DFT results

wurtzite-derived Zn2PN3 by r2SCAN -> density 5.40 g/cm³, energy above competing phases -202 meV/atom, cohesive energy 4.00 eV/atom
NiIn2Te4 (R-3m) by r²SCAN+rVV10 -> density 6.04 g/cm³, energy above competing phases 47 meV/atom, cohesive energy 3.20 eV/atom
tetragonal NaAcS2 (I4_1/amd) by r²SCAN+rVV10 -> density 4.79 g/cm³, energy above competing phases -12 meV/atom, cohesive energy 4.89 eV/atom
antiperovskite Ca3BiN (Pm-3m) by r2SCAN -> density 4.89 g/cm³, energy above competing phases -124 meV/atom, cohesive energy 3.88 eV/atom
monoclinic GaTiAsO6 (P2_1/c) by r²SCAN+rVV10 -> density 5.47 g/cm³, energy above competing phases 5 meV/atom, cohesive energy 5.38 eV/atom
NiPt6Al2 (Fmmm) by r2SCAN -> density 16.63 g/cm³, energy above competing phases 4 meV/atom, cohesive energy 5.75 eV/atom, states at Fermi level 0.55 per eV per atom
NiAgZnBi2 (R3m) by r²SCAN+rVV10 -> density 10.12 g/cm³, energy above competing phases 175 meV/atom, cohesive energy 2.90 eV/atom, states at Fermi level 0.47 per eV per atom
monoclinic TeSeO (P2_1/m) by r²SCAN+rVV10 -> density 5.98 g/cm³
triclinic Li31Mg8Mn7N28 (P1) by r2SCAN -> density 2.67 g/cm³, energy above competing phases 23 meV/atom, cohesive energy 3.66 eV/atom, states at Fermi level 0.07 per eV per atom
amorphous Co70B23C7 by r2SCAN (remark: a learned potential made the glass) -> density 8.08 g/cm³
monoclinic SnPt2STe2Se3 (Cm) by r²SCAN+D3(BJ) -> density 7.710 g/cm³, mean distance to the nearest neighbour 2.538 Å, lattice constant a 19.80 Å, lattice constant b 3.826 Å, lattice constant c 5.874 Å, β of the conventional cell 90.46 °
monoclinic RbSbS2 (C2/c) by r²SCAN+rVV10 -> density 3.56 g/cm³, energy above competing phases 15 meV/atom, cohesive energy 3.30 eV/atom
non-crystalline La0.73Sr0.27Ox by r²SCAN+rVV10 (remark: a learned potential made the glass) -> density 5.682 g/cm³, Young's modulus 64.065 GPa, mean coordination of the cations 5.915, mean bond length 2.457 Å, formation energy -3.445 eV/atom
V3NiSb5 (Pmma) by r²SCAN+rVV10 -> density 7.18 g/cm³, energy above competing phases 112 meV/atom, cohesive energy 3.89 eV/atom, states at Fermi level 0.35 per eV per atom
rhombohedral Cu2InO4 (R-3m) by r2SCAN -> density 6.40 g/cm³, energy above competing phases 54 meV/atom, cohesive energy 4.13 eV/atom, states at Fermi level 0.47 per eV per atom
non-crystalline Al0.6Ti0.4Ox by r²SCAN+rVV10 (remark: a learned potential made the glass) -> density 3.542 g/cm³, Young's modulus 145.247 GPa, mean coordination of the cations 5.027, mean bond length 1.876 Å, formation energy -3.248 eV/atom